DFT results

Compound	Space group	Functional	Result
KLiHfTe3	P21/m	r2SCAN+rVV10	VBM-referenced center of mass of the occupied Te 5p partial DOS -2.13 eV
cobalt protactinium sulfide CoPa2S6	P21/c	DFT-r2SCAN	VBM-referenced center of mass of the occupied S 3p partial DOS -3.28 eV
thallium mercury chloride Tl4HgCl6	P4/mnc	r2SCAN+rVV10	VBM-referenced center of mass of the occupied Cl 3p partial DOS -2.03 eV
Rb2CuPS4	Fddd	r2SCAN+rVV10	VBM-referenced center of mass of the occupied S 3p partial DOS -3.37 eV
thallium iron sulfide TlFe2S2	Cmcm	DFT-r2SCAN	VBM-referenced center of mass of the occupied S 3p partial DOS -4.75 eV
Rb2Tl3I5	C2/m	r2SCAN+rVV10	VBM-referenced center of mass of the occupied I 5p partial DOS -1.38 eV
K3TlTe2	Ibam	r2SCAN+rVV10	VBM-referenced center of mass of the occupied Te 5s partial DOS -9.86 eV; Te 5p electron count per atom (filled states) 5.0; VBM-referenced center of mass of the occupied Te 5p partial DOS -1.34 eV
TlK2GeBr5	Cmc21	r2SCAN+rVV10	VBM-referenced center of mass of the occupied Ge 4s partial DOS -6.78 eV; Ge 4p electron count per atom (filled states) 1.7; Br 4p electron count per atom (filled states) 5.5; VBM-referenced center of mass of the occupied Br 4p partial DOS -2.58 eV
In4GeSb2Te	I-42m	r2SCAN+rVV10	VBM-referenced center of mass of the occupied Te 5s partial DOS -11.52 eV; Te 5p electron count per atom (filled states) 4.3; VBM-referenced center of mass of the occupied Te 5p partial DOS -2.99 eV
calcium lead iron chloride Ca2PbFeCl8	P2/m	r2SCAN+U+rVV10	VBM-referenced center of mass of the occupied Cl 3p partial DOS -2.30 eV
thallium cadmium bromide Tl2Cd3Br8	C2/m	r2SCAN+rVV10	VBM-referenced center of mass of the occupied Br 4p partial DOS -1.73 eV
barium tin phosphide Ba3Sn2P4	P21/c	r2SCAN+rVV10	VBM-referenced center of mass of the occupied P 3p partial DOS -1.61 eV
barium tin phosphide Ba5Sn2P6	Pbam	r2SCAN+rVV10	VBM-referenced center of mass of the occupied P 3p partial DOS -1.61 eV
K2MnHf3S8	R3m	r2SCAN+rVV10	VBM-referenced center of mass of the occupied S 3p partial DOS -3.02 eV
bismuth selenochloride	Pnma	r2SCAN+rVV10	VBM-referenced center of mass of the occupied Cl 3p partial DOS -2.17 eV